With RPA@r²SCAN, we obtain for IrTi3 (space group No. 71) a formation energy of -0.55 eV/atom.
With DFT-r2SCAN, we obtain for TiYZr (space group No. 59) a formation energy of 0.14 eV/atom.
With r²SCAN+rVV10, we obtain for DyOSi3 (space group No. 164) a formation energy of -1.46 eV/atom.
Calculations on NPdTi2 (space group No. 166) with r²SCAN+D3(BJ) yield a formation energy of -1.30 eV/atom.
With MACE-MPA-0 (machine-learned potential), we obtain for AsCsO4Rb2 (space group No. 121) a formation energy of -1.77 eV/atom.
With r²SCAN+U, we obtain for huntite-type B4Fe3NdO12 a formation energy of -2.49 eV/atom.
Calculations on CeP2S7Tl2 (space group No. 14) with r²SCAN+D3 (remark: D3 may have made this false) yield a formation energy of -0.91 eV/atom.
With vdW-DF, we obtain for ordered Ba0.5Sr0.5Ga3Al (space group No. 99) (1 + 1 superlattice) (remark: doubtful: it includes the strain energy of another functional's geometry) a formation energy of -0.42 eV/atom.